Simulation summary

compound  space group  theory  electronic density of states near the Fermi level (within about 0.2 eV) [states/eV per atom]  Voigt–Reuss–Hill shear modulus [GPa]  Hill-averaged Young's modulus [GPa]  VRH Poisson's ratio  longitudinal wave velocity of the polycrystalline aggregate [km/s]  transverse acoustic velocity v_T in polycrystalline form [km/s]
NiAsTe  Pmn21  GGA-PBEsol  0.510  46.06  120.8  0.312  4.687  2.451